Ni2ScCaGe2 (space group P-3m1, no. 164) was studied in DFT (r2SCAN), where its principal EFG component V_zz at the Ca site equals -1.65 ×10²¹ V/m², its asymmetry parameter η of the Ca EFG tensor equals 0.00, its magnitude of C_Q(Ca) equals 1.62 MHz, its highest-frequency Ca NQR line equals 0.348 MHz, its principal EFG component V_zz at the Sc site equals 1.95 ×10²¹ V/m² and its asymmetry parameter η of the Sc EFG tensor equals 0.00.